Q: What does r2SCAN give for the As 3d core level of chalcopyrite ZnGeAs2 [I-42d] (reference: arsenic, in space group 166)?
A: The core-electron binding energy (CEBE) measured from the VB top is 40.73 eV, the core-level ΔEb is -0.97 eV, the initial-state contribution to the core-level shift is -1.20 eV and the final-state contribution to the CLS is 0.23 eV.

Task: estimate the r2SCAN result for hexagonal AuMnZn4 [P6/mmm].
Answer: unscreened free-carrier plasma energy ħω_p 5.62 eV, lowest bare plasma energy over all polarisations 5.01 eV, lowest bulk plasmon energy 13.73 eV, Q_LSP (−ε′/ε″) at 633 nm 0.16, opaque-surface solar absorptance α_sol 32 % and daylight transmission at 10 nm thickness 17 %

Task: estimate the PBEsol with spin–orbit coupling result for tetragonal PdPt2Zn3 [P4/mmm].
Answer: ωp (E ∥ a) 6.2 eV and plasma energy along the c axis 8.0 eV

Task: estimate the PBEsol+SOC result for tetragonal AuCrFe2N [P4/mmm].
Answer: net magnetization 1.21 Bohr magnetons per atom

Q: What does r2SCAN give for cubic CuGaMn4S8 [F-43m]?
A: The max. atomic moment is 3.83 μ_B, the saturation magnetic polarisation Js is 0.73 T, the unsigned degree of spin polarisation at EF is 96 % and the E(lowest non-FM order) − E(FM) is 22 meV per magnetic atom.

Q: What does r²SCAN+rVV10 give for a tetragonal PbTe3(111) slab [P4/mmm] (top layer half a layer of PbTe, then 2 Te)?
A: The surface formation energy is 0.38 J/m^2.

Q: What does r2SCAN give for tetragonal Au9MgMn2 [P4/mmm]?
A: The avg. Bader charge (Mg) is 1.65 e, the avg. Bader charge (Mn) is 1.08 e and the avg. Bader charge (Au) is -0.42 e.

Task: estimate the r2SCAN result for tetragonal CrRh4 [I4/mmm].
Answer: number of 3d electrons per chromium atom in filled states 4.9, band center ε_3d − EF of occupied Cr states -2.13 eV, number of 4d electrons per rhodium atom in filled states 8.2 and band center ε_4d − EF of occupied Rh states -3.03 eV